DFT results

r²SCAN+SOC run on InGeTe₃ (space group #162) (remark: The undoped crystal's own electrons and holes change the coefficient by 10 μV/K or more up to 10¹⁸ per cm³ at 600 K and up to 10¹⁹ at 900 K, and the second set's often at heavier doping and lower temperature too. Those values, of which some even have their sign reversed, hang on the gap, and on giving electrons and holes the same relaxation time. r2SCAN usually makes a gap too narrow. HSE06 gives these bands a gap of 0.78 eV) finished: intrinsic conductivity per unit relaxation time (σ/τ) at room temperature = 5.3e-05 ×10¹⁸ per Ω m s, intrinsic conductivity per unit relaxation time (σ/τ) at T = 600 K = 0.028 ×10¹⁸ per Ω m s, intrinsic conductivity per unit relaxation time (σ/τ) at T = 900 K = 0.34 ×10¹⁸ per Ω m s
r²SCAN+SOC run on calcium-intercalated graphite (CaC₆), electrons in the conduction band (remark: The undoped crystal's own electrons and holes change the coefficient by 10 μV/K or more up to 10²⁰ per cm³ at 300 K, up to 10²¹ at 600 K and up to 10²¹ at 900 K, and the second set's often at heavier doping and lower temperature too. Those values hang on the overlap, and on giving electrons and holes the same relaxation time. r2SCAN can close a real gap. HSE06 gives these bands no gap) finished: (PF/τ)_max (300 K) = 0.20 ×10¹⁰ W/(m K² s), (PF/τ)_max (600 K) = 0.79 ×10¹⁰ W/(m K² s), (PF/τ)_max (900 K) = 1.9 ×10¹⁰ W/(m K² s)
r²SCAN+rVV10 with HSE06 band edges run on MgGeO₃(010) [C2/c]/Bi₂Al₄O₉(100) [Pbam] junction finished: VBM of MgGeO₃ relative to Bi₂Al₄O₉ = -2.29 eV, CBM of MgGeO₃ relative to Bi₂Al₄O₉ = -1.57 eV
r²SCAN+rVV10 run on Rb₃Sc₂US₆ (space group #12) finished: magnetic moment = 0.25 μB/atom
r²SCAN run on NaScAs₂O₇ (space group #5) finished: mean atomic volume = 13.1 A^3/atom
r²SCAN+rVV10 run on C₁₂H₂₄N₂O₂ (space group #14) finished: m_e* at 2° from c = 1.3 m₀, electron effective mass along b = 1.8 m₀, electron mass in a direction 2° away from the perpendicular to the b–c plane = 9.9 m₀
r²SCAN+rVV10 with HSE06 band edges run on InGa₂Sb₃ (space group #9), substitutional magnesium impurity at the gallium site, 4a position (0.5, 0.25, 1.0), optimal growth conditions for forming this defect finished: midgap formation energy = 0.35 eV
r²SCAN run on NaNbO₂F₂ (space group #14) finished: average on-site force constant of Na = 51 N/m, average on-site force constant of Nb = 571 N/m, average on-site force constant of O = 236 N/m, average on-site force constant of F = 117 N/m
HSE run on Ba₇TiN₆ (space group #60) finished: computed minimum vertical gap between the valence and conduction bands = 2.07 eV, computed band gap in the presence of spin-orbit coupling = 2.07 eV
r²SCAN run on CrRh₄AuGa₂ (space group #123) finished: Drude plasma energy ħΩ_p = 3.13 eV, root-mean-square Fermi velocity = 3.84 ×10⁵ m/s, product of electrical resistivity ρ and carrier mean free path λ = 20.6 ×10⁻¹⁶ Ω m², lowest free-carrier plasma energy = 2.23 eV, largest principal value of ω_p = 3.49 eV, resistivity scaling figure of merit ρλ for the best axis = 17.3 ×10⁻¹⁶ Ω m²
r²SCAN run on GeSc2S4 (space group I-4m2) finished: mean atomic volume = 20.6 A^3/atom
r²SCAN+U shifted to the HSE06 gap run on NaCoAsO₄ (space group #148) finished: n_o(589 nm) = 1.75, RI at 589 nm (along c) = 1.73
r²SCAN run on CaYSc2 (space group P4mm) finished: Drude plasma energy ħΩ_p = 1.90 eV, root-mean-square Fermi velocity = 3.20 ×10⁵ m/s, product of electrical resistivity ρ and carrier mean free path λ = 45.0 ×10⁻¹⁶ Ω m², lowest free-carrier plasma energy = 1.26 eV, largest principal value of ω_p = 2.15 eV, resistivity scaling figure of merit ρλ for the best axis = 36.0 ×10⁻¹⁶ Ω m²
r²SCAN+SOC run on LaAgF4 (space group P4/mmm), holes (remark: The holes are so heavy that they may hop rather than move in bands, which the calculation assumes) finished: (PF/τ)_max (300 K) = 9.1 ×10¹⁰ W/(m K² s), (PF/τ)_max (600 K) = 8.8 ×10¹⁰ W/(m K² s), (PF/τ)_max (900 K) = 7.7 ×10¹⁰ W/(m K² s)
r²SCAN+rVV10 run on SrMg₂BiSb (space group #156) finished: Bi quadrupolar coupling constant C_Q (absolute value) = 41.6 MHz, highest pure quadrupole resonance frequency of bismuth = 6.93 MHz, electric field gradient V_zz at Sb = -0.87 ×10²¹ V/m², asymmetry parameter of the electric field gradient at Sb = 0.00, Sb quadrupolar coupling constant C_Q (absolute value) = 11.5 MHz, highest pure quadrupole resonance frequency of antimony = 3.44 MHz
r²SCAN run on Mg₂Ni₃Zn(112̄2) (space group #194), without spin polarization finished: surface energy per unit area = 1.61 J/m^2
r²SCAN run on Ba2Sr2Ca15 (space group R-3m) finished: magnetic moment on the barium atom = 0.07 Bohr magnetons, magnetic moment on the strontium atom = 0.07 Bohr magnetons
HISS run on Ba₄Co (space group #221) finished: polycrystalline Poisson's ratio ν (Hill average) = 0.227, longitudinal acoustic velocity (polycrystalline average) = 2.475 km/s, S-wave velocity of the polycrystalline material = 1.471 km/s, Θ_D (elastic) = 133.2 K
r²SCAN+U run on TlMgUBr6 (space group P-31c) finished: E_above_hull = 43 meV/atom, density = 4.79 g/cm3
PBEsol+DMFT run on barium titanium trisulfide (space group #221) finished: largest long-lived d-shell local moment in the paramagnetic state = 0.000 Bohr magnetons, largest instantaneous d-shell magnetic moment = 1.461 Bohr magnetons
r²SCAN+rVV10 run on Bi₃InSe₆ (space group #160) finished: mean atoms-in-molecules (AIM) basin volume for Bi = 23.9 Å³, mean atoms-in-molecules (AIM) basin volume for In = 18.0 Å³, mean atoms-in-molecules (AIM) basin volume for Se = 31.9 Å³
r²SCAN+rVV10 run on Li₃PaPu₂Te₆ (space group #12) finished: mean atoms-in-molecules (AIM) basin volume for Li = 4.4 Å³, mean atoms-in-molecules (AIM) basin volume for Pa = 23.4 Å³, mean atoms-in-molecules (AIM) basin volume for Pu = 23.6 Å³, mean atoms-in-molecules (AIM) basin volume for Te = 45.6 Å³
HSE run on ordered Sr₀.₅Ca₀.₅N₂ (space group #5), [010] axis strained by +2%, remaining dimensions unchanged finished: frequency of the lowest Γ-point optical mode (negative values denote imaginary frequencies) = 125.5 cm-1
r²SCAN run on FeTi₅N₆ (space group #12) finished: stiffness coefficient c44 = 188 GPa, stiffness coefficient c55 = 190 GPa, stiffness coefficient c66 = 179 GPa, stiffness coefficient c15 = -14.7 GPa, stiffness coefficient c25 = 17.8 GPa, stiffness coefficient c35 = 1.9 GPa
r²SCAN+rVV10 run on Pm-3m KMgF3(110) on I41/amd TaBO4(100) finished: ideal work of separation = 1.56 J/m^2, d_min (film–substrate) = 2.05 Å, interface dipole potential = -0.873 eV
r²SCAN+rVV10 run on Y₁₀Bi₃Te₃ (space group #189) finished: electric field gradient V_zz at Bi = 11.2 ×10²¹ V/m², asymmetry parameter of the electric field gradient at Bi = 0.36, Bi quadrupolar coupling constant C_Q (absolute value) = 114 MHz, highest pure quadrupole resonance frequency of bismuth = 18.9 MHz, electric field gradient V_zz at Te = 1.34 ×10²¹ V/m², asymmetry parameter of the electric field gradient at Te = 0.00
r²SCAN+U and HSE06 run on breathing pyrochlore CuInCr₄Se₈ (remark: signs depend on the cell's orientation) finished: piezoelectric strain constant d14 = 2.1 pC/N
r²SCAN with HSE06 band edges run on Ti₅Sn₃ contact on GaN(0001) (remark: this method failed its lab check) finished: n-type Schottky barrier height = 0.19 eV, p-type Schottky barrier height = 2.96 eV
r²SCAN run on Y₂NiZn (space group #11) finished: elastic shear modulus = 18.2 GPa, Young's modulus E = 50.1 GPa, Poisson's ratio σ = 0.37, density = 5.81 g/cm3, hydrostatic bulk modulus = 64.5 GPa, universal anisotropic index = 1.3
r²SCAN run on HgGa₄P₄Se (space group #160) (remark: signs depend on the cell's orientation) finished: linear electrooptic coefficient r22 (ionic term) = 1.92 pm/V, linear electrooptic coefficient r51 (ionic term) = 1.50 pm/V, linear electrooptic coefficient r33 (ionic term) = 0.55 pm/V, linear electrooptic coefficient r13 (ionic term) = -0.36 pm/V
HSE run on C17H17NO3 (space group P21/m) finished: computed electronic band gap = 2.90 eV
r²SCAN run on Y₂Zn₃Ga (space group #25) finished: product of resistivity and electron mean free path along the least favourable axis = 19.7 ×10⁻¹⁶ Ω m²